Calculated properties

Task: estimate the r2SCAN result for Ta<sub>3</sub>VRu<sub>2</sub> (space group No. 123).
Answer: computed E<sub>gap</sub> with SO coupling 0.00 eV

Task: estimate the r2SCAN result for La<sub>2</sub>Ir<sub>3</sub>Ge (space group No. 166).
Answer: computed E<sub>gap</sub> with SO coupling 0.00 eV

Task: estimate the r2SCAN result for YMgNi<sub>4</sub>Sn<sub>2</sub> (space group No. 166).
Answer: computed E<sub>gap</sub> with SO coupling 0.00 eV

Q: What does HSE06 give for NaHgI (space group No. 139)?
A: The computed E<sub>gap</sub> with SO coupling is 0.00 eV.